Simulation summary

Q: What does MGGAC give for Nb3ZnIn2 (P4/mmm)?
A: The density of states within about 0.4 eV of the Fermi level is 0.435 states/eV per atom.

Task: estimate the DFT-HSE06 result for a neutral V$_\text{Sc}$ center in scandium nickel silicide ScNi$_{2}$Si (No. 194) (32-site supercell).
Answer: density of states within about 0.4 eV of the Fermi level 0.385 states/eV per atom

Q: What does r2SCAN+rVV10 give for Co substituting for Fe in FeIr3 (Pm-3m) (1 in 8)?
A: The density of states within about 0.4 eV of the Fermi level is 0.881 states/eV per atom, the spin polarisation near the Fermi level is 15.84 %, the net spin moment of the cell is 30.08 μB and the largest spin moment on one atom is 3.288 μB.

Q: What does DFT (LDA) give for ZrTaNbMoS8 (Cm) (1 + 1 superlattice)?
A: The density of states within about 0.4 eV of the Fermi level is 0.550 states/eV per atom.

Task: estimate the DFT-r2SCAN result for AmI3 (P63/m) (remark: doubtful).
Answer: density of states within about 0.4 eV of the Fermi level 1.400 states/eV per atom and spin polarisation near the Fermi level 88.52 %

Task: estimate the rVV10 result for a P$_\text{Te}$ center (site 1 of 3) in tin telluride Sn$_{5}$Te$_{6}$ (No. 12) (site fraction 1/18).
Answer: density of states within about 0.4 eV of the Fermi level 0.536 states/eV per atom

Q: What does DFT-PBEsol give for a neutral Rh$_\text{Ag}$ center in intermetallic Mg$_{6}$RhAg$_{2}$ (No. 164) (36-site supercell)?
A: The density of states within about 0.4 eV of the Fermi level is 0.378 states/eV per atom.

Q: What does r2SCAN+SOC give for a Nb$_\text{Hf}$ center in hafnium cobalt silicide HfCoSi (No. 62) (site fraction 1/8)?
A: The density of states within about 0.4 eV of the Fermi level is 0.620 states/eV per atom.

Q: What does BLYP give for SnCd$_{6}$S$_{3}$Se$_{4}$ (No. 8) ((001)-plane biaxial strain: -1%)?
A: The density of states within about 0.4 eV of the Fermi level is 0.074 states/eV per atom.

Q: What does DFT (LDA) give for Ta4ReMo2Ir (Pmmm)?
A: The density of states within about 0.4 eV of the Fermi level is 0.469 states/eV per atom.

Q: What does DFT-PBEsol give for a Mn$_\text{Sn}$ center in calcium lanthanum tin nitride CaLa$_{2}$SnN (No. 10) (site fraction 1/6)?
A: The density of states within about 0.4 eV of the Fermi level is 0.547 states/eV per atom, the spin polarisation near the Fermi level is -18.56 %, the net spin moment of the cell is 3.7 μB and the largest spin moment on one atom is 4.262 μB.

Task: estimate the DFT-r2SCAN result for intermetallic MgScZn$_{3}$ (No. 11).
Answer: density of states within about 0.4 eV of the Fermi level 0.465 states/eV per atom

Task: estimate the SCAN+rVV10 result for InB$_{2}$N$_{3}$ (No. 187).
Answer: density of states within about 0.4 eV of the Fermi level 0.309 states/eV per atom

Task: estimate the DFT-HSE06 result for the copper silver oxide Cu$_{3}$AgO$_{4}$ (No. 69) (remark: doubtful: the average over energy may be far from the value at the Fermi level itself, and can even change the other way).
Answer: density of states within about 0.4 eV of the Fermi level 0.327 states/eV per atom

Q: What does DFT-PBEsol give for an In$_\text{Sn}$ center in intermetallic Mg$_{4}$Au$_{2}$Sn (No. 166) (site fraction 1/4)?
A: The density of states within about 0.4 eV of the Fermi level is 0.342 states/eV per atom.

Task: estimate the r2SCAN+rVV10 result for Co$_{3}$RuGe$_{3}$Si (No. 146).
Answer: density of states within about 0.4 eV of the Fermi level 0.347 states/eV per atom, spin polarisation near the Fermi level -12.04 % and largest spin moment on one atom 1.052 μB

Task: estimate the DFT-HSE06 result for intermetallic NbCo$_{3}$Ni$_{3}$Al (No. 38).
Answer: density of states within about 0.4 eV of the Fermi level 0.357 states/eV per atom, spin polarisation near the Fermi level -17.93 % and largest spin moment on one atom 1.780 μB

Q: What does DFT-PBEsol give for a Cu$_\text{Cr}$ center in intermetallic V$_{3}$Cr$_{2}$ (No. 139) (site fraction 1/10)?
A: The density of states within about 0.4 eV of the Fermi level is 0.971 states/eV per atom.

Q: What does AM05 give for iron dinitride (No. 58)?
A: The density of states within about 0.4 eV of the Fermi level is 0.883 states/eV per atom and the largest spin moment on one atom is 0.000 μB.

Q: What does DFT-PBEsol give for intermetallic NbNi$_{2}$Al$_{8}$ (No. 71) ((100) in-plane biaxial strain of +4.5%, no out-of-plane cell relaxation) (remark: doubtful: the average over energy may be far from the value at the Fermi level itself, and can even change the other way)?
A: The density of states within about 0.4 eV of the Fermi level is 0.335 states/eV per atom.

Task: estimate the r2SCAN+D3(BJ)-ATM result for intermetallic HfPd$_{5}$Zn (No. 123).
Answer: density of states within about 0.4 eV of the Fermi level 0.480 states/eV per atom

Task: estimate the r2SCAN+rVV10 result for TiMn2Pt (P4/mmm).
Answer: density of states within about 0.4 eV of the Fermi level 0.907 states/eV per atom and largest spin moment on one atom 3.728 μB

Q: What does DFT-r2SCAN give for vanadium at the cobalt position (6-fold site) in hafnium cobalt germanide Hf$_{4}$Co$_{7}$Ge$_{6}$ (No. 229) (site fraction 1/14)?
A: The density of states within about 0.4 eV of the Fermi level is 0.473 states/eV per atom.

Task: estimate the r2SCAN+SOC result for CrB-type YGe.
Answer: density of states within about 0.4 eV of the Fermi level 0.466 states/eV per atom

Task: estimate the DFT-HSE06 result for the cadmium tin selenide CdSnSe$_{2}$ (No. 123).
Answer: density of states within about 0.4 eV of the Fermi level 0.128 states/eV per atom

Q: What does DFT-PBEsol give for ordered Ba$_{0.5}$Ca$_{0.5}$IrO$_{4}$ (No. 5)?
A: The density of states within about 0.4 eV of the Fermi level is 0.597 states/eV per atom, the spin polarisation near the Fermi level is 39.15 % and the largest spin moment on one atom is 0.480 μB.

Q: What does r2SCAN+D3(BJ) give for a Fe$_\text{Ta}$ center in tantalum molybdenum sulfide TaMoS$_{4}$ (No. 160) (site fraction 1/4)?
A: The density of states within about 0.4 eV of the Fermi level is 0.166 states/eV per atom.

Q: What does DFT-r2SCAN give for intermetallic Nb$_{2}$CoAl$_{4}$ (No. 8) (ferromagnetically ordered)?
A: The density of states within about 0.4 eV of the Fermi level is 0.415 states/eV per atom, the spin polarisation near the Fermi level is -12.04 % and the largest spin moment on one atom is 1.496 μB.

Task: estimate the DFT-r2SCAN result for a Na$_\text{Ru}$ center in ruthenium boride Ru$_{2}$B$_{3}$ (No. 194) (site fraction 1/16).
Answer: density of states within about 0.4 eV of the Fermi level 0.196 states/eV per atom

Task: estimate the r2SCAN+D3(BJ) result for ordered HfS$_{0.2}$SeTe$_{0.8}$ (No. 156).
Answer: density of states within about 0.4 eV of the Fermi level 0.200 states/eV per atom

Task: estimate the SOGGA result for the neutral point defect Va_Si (next to 2 Hf, 1 Mo, 9 Si and 2 W) in HfWMo2Si8 (Cmmm) (24-atom supercell) (remark: doubtful: a label or description may not fit the structure that was computed).
Answer: density of states within about 0.4 eV of the Fermi level 0.379 states/eV per atom

Task: estimate the DFT-PBEsol result for Co6Cu2AgAl6 (Fmmm).
Answer: density of states within about 0.4 eV of the Fermi level 0.733 states/eV per atom, spin polarisation near the Fermi level -49.38 %, largest spin moment on one atom 1.197 μB and energy of mixing from Co2CuAl2 and Co2AgAl2 in the I4/mmm structure 14.37 meV/atom